{"compound": "ZrHf₂Mo", "space_group": "#123", "method": "DFT-PBEsol", "unit cell volume (4 atoms) [Å³]": 79.34}
{"compound": "defect chalcopyrite CdGa2Se4", "space_group": "I-4", "method": "DFT-PBE", "unit-cell volume (14 atoms) [Å³]": 378.2}
{"compound": "Hf₂Nb₃Al₂Si₂", "space_group": "#62", "method": "DFT (r2SCAN)", "unit cell volume [Å³]": 619.2, "number of formula units Z": 4}
{"compound": "matlockite-type BaFBr", "space_group": "#129", "method": "revPBE", "unit-cell volume [Å³]": 166.4, "number of atoms in the cell": 6}
{"compound": "Ni", "space_group": "#229", "method": "MACE-MPA-0 (machine-learned potential)", "unit-cell volume (2 atoms) [Å³]": 21.82}
{"compound": "La₂Au", "space_group": "#225", "method": "r2SCAN+SOC", "volume of the unit cell (12 atoms) [Å³]": 397.6, "volume per atom [Å³]": 33.14}
{"compound": "BaAuTeF", "space_group": "#129", "method": "DFT (LDA)", "unit cell volume [Å³]": 180.0, "number of formula units Z": 2}
{"compound": "Ga2Al5", "space_group": "C2/m", "method": "DFT (LDA)", "cell volume [Å³]": 225.8, "number of formula units Z": 2}
{"compound": "Mg4CoCu3", "space_group": "Pmm2", "method": "DFT (r2SCAN)", "unit cell volume (8 atoms) [Å³]": 125.9, "volume per atom [Å³]": 15.74}
{"compound": "TiVAl2", "space_group": "P4/mmm", "method": "r2SCAN+rVV10", "cell volume [Å³]": 59.77, "number of atoms in the cell": 4}
{"compound": "NbSb", "space_group": "P-6m2", "method": "DFT (r2SCAN)", "cell volume V (2 atoms) [Å³]": 42.42}
{"compound": "Cs2Cu2ZrTe4", "space_group": "P1", "method": "DFT-PBEsol", "unit cell volume (18 atoms) [Å³]": 606.0, "volume per atom [Å³]": 33.66}
{"compound": "GaBAs2", "space_group": "R3m", "method": "PBEsol+D3", "volume of the conventional unit cell (hexagonal axes) [Å³]": 217.3, "number of formula units Z": 3}
{"compound": "NaDy2NbO6", "space_group": "P21/c", "method": "r2SCAN+rVV10", "unit-cell volume (Z = 2) [Å³]": 248.4, "volume per atom [Å³]": 12.42}
{"compound": "PbSnSbCl", "space_group": "#160", "method": "DFT-PBEsol", "conventional cell volume (hexagonal axes) [Å³]": 356.1, "number of atoms in the cell": 12}
{"compound": "HfCl4", "space_group": "P2/c", "method": "PET-OMAD-S+D3(BJ) (machine-learned potential)", "unit cell volume [Å³]": 254.0, "number of formula units Z": 2, "volume per atom [Å³]": 25.40}
{"compound": "demicheleite-(Br) (BiSBr)", "space_group": "Pnma", "method": "optB88-vdW", "cell volume (12 atoms) [Å³]": 335.9}
{"compound": "PdCo3Si4", "space_group": "R3", "method": "MACE-MPA-0 (machine-learned potential)", "cell volume V (hexagonal axes) [Å³]": 276.8, "number of atoms in the cell": 24, "volume per atom [Å³]": 11.53}
{"compound": "Cd₂GeTe₄", "space_group": "#82", "method": "r2SCAN+rVV10", "cell volume V [Å³]": 459.3, "number of atoms in the cell": 14, "volume per atom [Å³]": 32.81}
{"compound": "TeCl₄", "space_group": "#15", "method": "LAK", "volume of the unit cell (80 atoms) [Å³]": 2402, "volume per atom [Å³]": 30.02}
{"compound": "CaLu₂TiP₄", "space_group": "#10", "method": "MACE-MPA-0 (machine-learned potential)", "conventional cell volume [Å³]": 161.2, "number of formula units Z": 1}
{"compound": "Ni6RhCo", "space_group": "P4/mmm", "method": "MACE-MPA-0 (machine-learned potential)", "unit-cell volume (8 atoms) [Å³]": 91.58}
{"compound": "B₃As₂N", "space_group": "#156", "method": "DFT-PBEsol", "unit cell volume [Å³]": 66.70, "number of atoms in the cell": 6}
{"compound": "antifluorite Mg₂Sn", "method": "BLYP", "unit-cell volume [Å³]": 326.2, "number of formula units Z": 4, "volume per atom [Å³]": 27.18}
{"compound": "GeSiO₄", "space_group": "#20", "method": "DFT-PBE", "conventional cell volume [Å³]": 365.2, "number of formula units Z": 4, "volume per atom [Å³]": 15.22}
{"compound": "ZrTi₃O₈", "space_group": "#1", "method": "rigid-ion Morse (force field)", "remark": "doubtful", "volume of the conventional unit cell [Å³]": 146.4, "number of formula units Z": 1}
{"compound": "TiRhAg₂", "space_group": "#139", "method": "hybrid DFT (HSE06)", "unit-cell volume [Å³]": 125.1, "number of formula units Z": 2}
{"compound": "FePdNi", "space_group": "#63", "method": "PET-OMat-S (machine-learned potential)", "unit-cell volume (12 atoms) [Å³]": 146.8}
{"compound": "TiGeSe", "space_group": "#129", "method": "r2SCAN+rVV10", "unit cell volume (6 atoms) [Å³]": 101.4}
{"compound": "SrLaSi₃", "space_group": "#63", "method": "DFT (r2SCAN)", "unit cell volume (Z = 4) [Å³]": 476.8, "volume per atom [Å³]": 23.84}
{"compound": "KBrCl₂", "space_group": "#166", "method": "PBE0", "volume of the conventional unit cell (hexagonal axes) [Å³]": 361.4, "number of formula units Z": 3}
{"compound": "Ta₄OsFe₃", "space_group": "#123", "method": "DFT-PBEsol", "cell volume V [Å³]": 115.8, "number of atoms in the cell": 8}